Calculations on C4H6AgN3O3S (P-1) with r²SCAN+rVV10 yield a unit cell volume (Z = 2) of 375.1 Å³ and a volume per atom of 10.42 Å³. With rev-vdW-DF2, we obtain for NaAsSe2 (Cc, No. 9) a unit cell volume (Z = 4) of 416.6 Å³ and a volume per atom of 26.04 Å³. With PBEsol, we obtain for TaN (I4_1md, No. 109) a unit cell volume of 85.05 Å³ and a number of formula units Z of 4. Calculations on CaCu3Ni2W2O12 (Pn-3, No. 201) with r²SCAN+U yield a unit cell volume (Z = 2) of 416.0 Å³. Calculations on B2 MgAg (Pm-3m, No. 221) with PBEsol yield a unit cell volume (2 atoms) of 35.42 Å³. Calculations on Bi2O2(SO4) (C2/c, No. 15) with r²SCAN yield a unit cell volume (Z = 4) of 472.3 Å³. With revPBE, we obtain for MnP-type CoP a unit cell volume (Z = 4) of 93.04 Å³. Calculations on CsAsF6 (R-3) with MACE-MPA-0 (machine-learned potential) yield a unit cell volume (hexagonal axes) of 459.0 Å³ and a number of atoms in the cell of 24. Calculations on Mg2Pt3Pd8 (P-1) with r²SCAN yield a unit cell volume (Z = 1) of 196.5 Å³. Calculations on BiScTe3 (P21/m) with r²SCAN yield a unit cell volume (Z = 4) of 696.4 Å³. With r²SCAN, we obtain for Ta2AuAg (Pmma) a unit cell volume (8 atoms) of 141.0 Å³. Calculations on KCu2VO4 (I-42m, No. 121) with AM05 yield a unit cell volume (16 atoms) of 201.5 Å³ and a volume per atom of 12.59 Å³. Calculations on LuYAl2O6 (R32) with PBEsol yield a unit cell volume (hexagonal axes) of 298.9 Å³, a number of atoms in the cell of 30 and a volume per atom of 9.963 Å³. With rVV10, we obtain for Na2Ga2GeS6 (Fdd2, No. 43) a unit cell volume (Z = 8) of 2101 Å³. With PBEsol, we obtain for zinc-blende CdSe (F-43m, No. 216) a unit cell volume of 224.0 Å³ and a number of formula units Z of 4. Calculations on SnGe4Se5 (C2/m, No. 12) with MACE-MPA-0 (machine-learned potential) yield a unit cell volume of 472.1 Å³ and a number of atoms in the cell of 20. Calculations on CaIrSi3 (I4mm, No. 107) with SevenNet-0 (machine-learned potential) yield a unit cell volume (Z = 2) of 176.1 Å³. With LDA, we obtain for In2BiSbTe4 (P2/m, No. 10) a unit cell volume of 247.3 Å³, a number of atoms in the cell of 8 and a volume per atom of 30.91 Å³. With PBEsol, we obtain for CsBiN (C2/m, No. 12) a unit cell volume of 435.8 Å³, a number of formula units Z of 4 and a volume per atom of 36.31 Å³. With WC, we obtain for Y2IrSi (Amm2, No. 38) a unit cell volume of 170.6 Å³ and a number of atoms in the cell of 8. With MACE-MPA-0 (machine-learned potential), we obtain for MgCN2 (P6_3/mmc, No. 194) a unit cell volume (8 atoms) of 91.95 Å³. With r²SCAN, we obtain for InTi3N3 (P4/nmm, No. 129) a unit cell volume of 504.8 Å³ and a number of formula units Z of 6. Calculations on CuInTe2 (I-42d) with HISS yield a unit cell volume of 482.9 Å³ and a number of formula units Z of 4. Calculations on K2Pb2Ge2O7 (P-3, No. 147) with PBEsol yield a unit cell volume of 229.3 Å³ and a number of atoms in the cell of 13. With r²SCAN, we obtain for Ta2Ti2Cu3 (P3m1, No. 156) a unit cell volume of 102.9 Å³ and a number of atoms in the cell of 7. With PBEsol, we obtain for Mg4Te3S (Cm, No. 8) a unit cell volume of 484.2 Å³, a number of formula units Z of 2 and a volume per atom of 30.26 Å³. Calculations on Tl2CdSnSe4 (I-42m, No. 121) with PBE yield a unit cell volume (Z = 2) of 477.3 Å³. Calculations on tetragonal BaTiO3 with MACE-MPA-0 (machine-learned potential) yield a unit cell volume of 67.18 Å³, a number of atoms in the cell of 5 and a volume per atom of 13.44 Å³. Calculations on LaB6 (Pm-3m) with BLYP yield a unit cell volume of 73.43 Å³ and a number of formula units Z of 1. Calculations on Ba2La2Cu4O9 (P4mm) with r²SCAN yield a unit cell volume of 239.7 Å³, a number of atoms in the cell of 17 and a volume per atom of 14.10 Å³. With MACE-MPA-0 (machine-learned potential), we obtain for Y2Pd4AlGa3 (Amm2, No. 38) a unit cell volume of 375.9 Å³, a number of formula units Z of 2 and a volume per atom of 18.79 Å³. Calculations on cubic Laves phase YbIr2 with r²SCAN yield a unit cell volume of 421.7 Å³ and a number of atoms in the cell of 24.